DFT-PBEsol gives Ag2 Ca1 Se4 Sn1 [I4̄2m] a unit-cell volume (16 atoms) of 454.6 Å³ and a volume per atom of 28.41 Å³.
DFT-r2SCAN gives Li3 Nb1 O3 [R3̄] a unit-cell volume (hexagonal axes, Z = 18) of 1184 Å³.
PBE+D3 gives Cl1 Cs1 [F4̄3m] a unit-cell volume of 476.9 Å³ and a number of formula units Z of 4.
r2SCAN+SOC gives As1 Ge4 Li2 Sb5 [Cm] a unit-cell volume of 677.4 Å³ and a number of formula units Z of 2.
HSE06+D3(BJ) gives YLuGa2Te6 [Cm] a unit-cell volume of 631.5 Å³ and a number of formula units Z of 2.
DFT-PBEsol gives SrMoO4 [I41/amd] a unit-cell volume (Z = 4) of 398.0 Å³.
r2SCAN+rVV10 predicts that BiSb2Te4 [R-3m] has a unit-cell volume (hexagonal axes) of 690.3 Å³, a number of formula units Z of 3 and a volume per atom of 32.87 Å³.
GFN1-xTB (tight binding) predicts that wurtzite InP has a unit-cell volume (Z = 2) of 106.8 Å³.
DFT-PBEsol gives Al2 As1 Ga2 N3 [P3m1] a unit-cell volume of 107.1 Å³ and a number of atoms in the cell of 8.
DFT-PBEsol gives As1 Ga1 In4 P4 [I4̄m2] a unit-cell volume (20 atoms) of 495.9 Å³.
DFT-PBEsol gives O2 Ti1 [P3₁21] a unit-cell volume of 177.3 Å³ and a number of atoms in the cell of 9.
DFT-r2SCAN predicts that N5 Sc3 Y2 [Immm] has a unit-cell volume of 256.0 Å³ and a number of atoms in the cell of 20.
r2SCAN+rVV10 predicts that N4 Si2 Ti1 [P3̄m1] has a unit-cell volume of 71.26 Å³ and a number of atoms in the cell of 7.
DFT-PBEsol gives Al1 Cu1 [P4/nmm] a unit-cell volume (4 atoms) of 53.32 Å³.
DFT-HSE06 predicts that Pd1 Rh1 [P3m1] has a unit-cell volume (4 atoms) of 56.92 Å³ and a volume per atom of 14.23 Å³.
PET-MAD-S 1.6+D3(BJ) (machine-learned potential) predicts that Ge1 Se12 Si3 Sn2 [P1] has a unit-cell volume of 487.6 Å³, a number of formula units Z of 1 and a volume per atom of 27.09 Å³.
DFT (LDA) gives Ag2 Hg1 Si1 Te4 [I4̄2m] a unit-cell volume of 482.8 Å³ and a number of atoms in the cell of 16.
DFT-r2SCAN gives N7 Ti8 [P4₃32] a unit-cell volume of 606.6 Å³ and a number of formula units Z of 4.
DFT-r2SCAN gives Sb2 Tc1 Zr6 [P6̄2m] a unit-cell volume of 196.6 Å³ and a number of formula units Z of 1.
DFT-PBEsol predicts that orthorhombic CaVO₃ has a unit-cell volume (20 atoms) of 208.9 Å³.
r2SCAN+rVV10 predicts that Co1 Hf6 Te2 [P6̄2m] has a unit-cell volume (9 atoms) of 180.8 Å³ and a volume per atom of 20.09 Å³.
DFT-PBEsol predicts that Cd2 Mg2 S3 Se1 [Amm2] has a unit-cell volume of 391.2 Å³, a number of formula units Z of 2 and a volume per atom of 24.45 Å³.
DFT (LDA) gives Sn3Pb5Se7Te [Pm] a unit-cell volume of 434.7 Å³ and a number of atoms in the cell of 16.
DFT-r2SCAN gives Pb5 Se5 Te1 Zn1 [P3] a unit-cell volume of 421.1 Å³ and a number of formula units Z of 1.
PET-MAD-S 1.6 (machine-learned potential) gives Al1 Ga1 N1 P1 [P3m1] a unit-cell volume of 61.87 Å³ and a number of formula units Z of 1.
PET-OMAD-S (machine-learned potential) predicts that In1 N4 Sc2 Y1 [P2/m] has a unit-cell volume of 98.18 Å³ and a number of formula units Z of 1.
DFT-PBEsol gives HgHfO3 [R-3c] a unit-cell volume (hexagonal axes, 30 atoms) of 388.1 Å³ and a volume per atom of 12.94 Å³.
RPBE gives Au1 La1 Sb2 [P4/nmm] a unit-cell volume of 218.9 Å³ and a number of atoms in the cell of 8.
r2SCAN+rVV10 gives Br2 Si1 Y2 [P3̄m1] a unit-cell volume (5 atoms) of 143.2 Å³.
r2SCAN+D3(BJ)-ATM predicts that Cu1 Ga1 Pt2 [Fmmm] has a unit-cell volume of 221.3 Å³, a number of atoms in the cell of 16 and a volume per atom of 13.83 Å³.
r2SCAN+U predicts that Cu2 Fe2 Ge4 O13 [P2₁/m] has a unit-cell volume of 502.3 Å³ and a number of formula units Z of 2.
DFT-r2SCAN predicts that B1 Ba1 Be1 F7 [P2₁] has a unit-cell volume (Z = 2) of 259.2 Å³.